Simulation summary

Task: estimate the DFT (PBEsol) result for CaAuCdGe2 [I-4m2].
Answer: volume of the conventional unit cell (Z = 2) 208.5 Å³

Task: estimate the DFT (r2SCAN) result for Tl4ZnB4O9 [C2].
Answer: volume of the conventional unit cell 561.6 Å³ and number of atoms in the cell 36

Q: What does DFT (LDA) give for vanadium dioxide [Fm-3m]?
A: The volume of the conventional unit cell is 100.8 Å³ and the number of formula units Z is 4.

Q: What does r²SCAN+rVV10 give for PbCsBr2Cl [Pnma]?
A: The volume of the conventional unit cell is 754.4 Å³ and the number of formula units Z is 4.

Task: estimate the DFT (PBEsol) result for SnHg2GeAsP3 [P1].
Answer: volume of the conventional unit cell (8 atoms) 194.5 Å³

Q: What does PET-OMat-S (machine-learned potential) give for Au3Rb2CsSbAs [R3m]?
A: The volume of the conventional unit cell (hexagonal axes, Z = 3) is 836.5 Å³.

Task: estimate the DFT (LDA) result for Ti2Hf [C2/m].
Answer: volume of the conventional unit cell 212.3 Å³, number of formula units Z 4 and volume per atom 17.69 Å³

Q: What does DFT (r2SCAN) give for Mg2Zn2SeTe3 [Fmm2]?
A: The volume of the conventional unit cell is 937.8 Å³, the number of atoms in the cell is 32 and the volume per atom is 29.31 Å³.

Task: estimate the DFT (PBE) result for ZrSiGe2 [P3m1].
Answer: volume of the conventional unit cell 101.8 Å³ and number of formula units Z 1

Task: estimate the MACE-MPA-0 (machine-learned potential) result for Ba2MgO3 [P-3m1].
Answer: volume of the conventional unit cell (6 atoms) 105.0 Å³

Task: estimate the hybrid DFT (HSE06) result for CdMgSi2As4 [I-4].
Answer: volume of the conventional unit cell 378.7 Å³ and number of formula units Z 2

Q: What does MACE-MPA-0 (machine-learned potential) give for NbScC2 [P4/mmm]?
A: The volume of the conventional unit cell (Z = 1) is 47.73 Å³.

Task: estimate the hybrid DFT (HSE06) result for CuRhZr4 [Cmmm].
Answer: volume of the conventional unit cell (Z = 2) 231.0 Å³

Q: What does GFN1-xTB (tight binding) give for GaInP2 [R3m]?
A: The volume of the conventional unit cell (hexagonal axes) is 578.9 Å³ and the number of formula units Z is 6.

Q: What does r²SCAN+rVV10 give for selenium dioxide [Pnma]?
A: The volume of the conventional unit cell (Z = 8) is 335.3 Å³.

Q: What does DFT (r2SCAN) give for Fe9Si [P4/mmm]?
A: The volume of the conventional unit cell is 116.1 Å³ and the number of atoms in the cell is 10.

Task: estimate the DFT (r2SCAN) result for Cu2SiO3 [P2_12_12_1].
Answer: volume of the conventional unit cell 367.2 Å³ and number of formula units Z 4

Task: estimate the DFT (PBEsol) result for GaIn2Sb3 [I-4m2].
Answer: volume of the conventional unit cell 391.0 Å³ and number of atoms in the cell 12

Task: estimate the DFT (r2SCAN) result for Zn3Au2La2 [C2/m].
Answer: volume of the conventional unit cell 305.9 Å³ and number of atoms in the cell 14

Task: estimate the r²SCAN+U+rVV10 result for sodium manganese dioxide [I4_1/amd].
Answer: volume of the conventional unit cell (32 atoms) 335.7 Å³

Task: estimate the DFT (r2SCAN) result for HfLu2SrO6 [R3].
Answer: volume of the conventional unit cell (hexagonal axes, 30 atoms) 416.4 Å³

Task: estimate the DFT (PBEsol) result for PtPdV [Fmm2].
Answer: volume of the conventional unit cell (48 atoms) 672.4 Å³ and volume per atom 14.01 Å³

Task: estimate the hybrid DFT (HSE06) result for Nb7Mo3 [C2/m].
Answer: volume of the conventional unit cell 339.3 Å³, number of atoms in the cell 20 and volume per atom 16.97 Å³

Q: What does DFT (r2SCAN) give for Cu4Sm3Ge4 [Immm]?
A: The volume of the conventional unit cell is 400.6 Å³ and the number of atoms in the cell is 22.

Task: estimate the rev-vdW-DF2 result for PtTiS2Se2 [C2/m].
Answer: volume of the conventional unit cell 252.8 Å³ and number of formula units Z 2

Task: estimate the DFT (r2SCAN) result for Zr3N2Se2 [R-3m].
Answer: volume of the conventional unit cell (hexagonal axes, 21 atoms) 362.9 Å³

Q: What does PET-MAD-S 1.6 (machine-learned potential) give for SnCd2GeO6 [R3]?
A: The volume of the conventional unit cell (hexagonal axes) is 338.9 Å³, the number of formula units Z is 3 and the volume per atom is 11.30 Å³.

Task: estimate the DFT (PBEsol) result for Ni2PdPt2Co3 [Pmmm].
Answer: volume of the conventional unit cell (Z = 1) 97.94 Å³

Q: What does DFT (r2SCAN) give for Ag4Sr2Ba2SbAs3 [Cm]?
A: The volume of the conventional unit cell is 654.9 Å³ and the number of formula units Z is 2.

Task: estimate the r²SCANh result for beta-Fe2O(PO4) [I41/amd].
Answer: volume of the conventional unit cell 355.5 Å³ and number of atoms in the cell 32

Q: What does BEEF-vdW give for Ag2PdMg4 [R-3m]?
A: The volume of the conventional unit cell (hexagonal axes) is 422.7 Å³, the number of formula units Z is 3 and the volume per atom is 20.13 Å³.

Q: What does DFT (r2SCAN) give for Heusler GaRu2Ti [Fm-3m]?
A: The volume of the conventional unit cell is 223.3 Å³, the number of formula units Z is 4 and the volume per atom is 13.96 Å³.